{"formula": "ScMn3O6", "sg": "Ia-3, no. 206", "case": "gap: own, wavelength: 193, period: 100, width: 30, height: 150", "xc": "Meep, on r2SCAN", "extinction ratio of the wire-grid polarizer at 193 nm [dB]": 34.9, "wire-grid pass-axis transmission (193 nm) [%]": 29}